Computed values

[r²SCAN] calcium disulfide in I4/mcm, No. 140: shear modulus = 37.9 GPa, Young's modulus = 94.0 GPa, Poisson ratio = 0.24, density = 2.75 g/cm³, hydrostatic bulk modulus = 59.5 GPa, universal anisotropy index = 1.4
[r²SCAN] stillwellite-type BaBAsO5: shear modulus = 44.3 GPa, Young's modulus = 113 GPa, Poisson ratio = 0.28, density = 4.57 g/cm³, hydrostatic bulk modulus = 82.7 GPa, universal anisotropy index = 0.58
[r²SCAN] Ba4Mn2ScSbO10F in I41md, No. 109: shear modulus = 75 GPa, Young's modulus = 187 GPa
[r²SCAN] HfZrAl2 in P4/mmm, No. 123: shear modulus = 65.9 GPa, Young's modulus = 166 GPa, Poisson ratio = 0.26, density = 7.11 g/cm³, hydrostatic bulk modulus = 113 GPa, universal anisotropy index = 0.89
[r²SCAN] Fe5Ni7 in P4/mmm, No. 123: shear modulus = 95 GPa, Young's modulus = 245 GPa
[r²SCAN] ScNbIr2Bi2 in Pmn21, No. 31: shear modulus = 58.5 GPa, Young's modulus = 154 GPa, Poisson ratio = 0.32, density = 12.1 g/cm³, hydrostatic bulk modulus = 141 GPa, universal anisotropy index = 0.00
[r²SCAN] V4Al2CN in P-3m1: shear modulus = 138 GPa, Young's modulus = 333 GPa